Calculated properties

LaCoGe in #129 by r2SCAN -> shear modulus G 34.5 GPa, Young's modulus 87.2 GPa, Poisson's ratio 0.27, theoretical density 7.07 g/cm3, bulk modulus 61.8 GPa, A_U 1.2
Ba₃Fe₂GaO₉ in #164 by r²SCAN+U -> shear modulus G 84.9 GPa, Young's modulus 212 GPa, Poisson's ratio 0.25, theoretical density 6.57 g/cm3, bulk modulus 143 GPa, A_U 0.25